{"formula": "NaBrF₂", "sg": "R3̄m, #166", "xc": "DFT-r2SCAN", "E_onset (α = 10 μm⁻¹) [eV]": 5.369, "optical reflectivity at a wavelength of 589 nm [%]": 6.480, "real part of the complex refractive index at 589 nm": 1.683, "optical extinction coefficient at a wavelength of 589 nm": 0.000}
{"formula": "strontium magnesium oxide (SrMgO₄)", "sg": "C2, #5", "case": "(100)-plane biaxial strain: +1.5%", "xc": "DFT-PBEsol", "E_onset (α = 10 μm⁻¹) [eV]": 3.459, "optical reflectivity at a wavelength of 589 nm [%]": 10.76, "real part of the complex refractive index at 589 nm": 1.976, "optical extinction coefficient at a wavelength of 589 nm": 0.000, "real part of the complex refractive index at 193 nm": 2.247, "optical extinction coefficient at a wavelength of 193 nm": 0.218}
{"formula": "AlGaS₂Te", "sg": "Pmm2, #25", "case": "superlattice with a 2 + 2 repeat", "xc": "DFT-PBEsol", "E_onset (α = 10 μm⁻¹) [eV]": 2.608, "optical reflectivity at a wavelength of 589 nm [%]": 26.02, "real part of the complex refractive index at 589 nm": 3.083, "optical extinction coefficient at a wavelength of 589 nm": 0.000, "real part of the complex refractive index at 193 nm": 2.054, "optical extinction coefficient at a wavelength of 193 nm": 1.899}
{"formula": "SnS2O6", "sg": "P-3m1", "xc": "rev-vdW-DF2", "E_onset (α = 10 μm⁻¹) [eV]": 2.763, "optical reflectivity at a wavelength of 589 nm [%]": 12.84, "real part of the complex refractive index at 589 nm": 2.117, "optical extinction coefficient at a wavelength of 589 nm": 0.000, "real part of the complex refractive index at 193 nm": 2.075, "optical extinction coefficient at a wavelength of 193 nm": 0.812}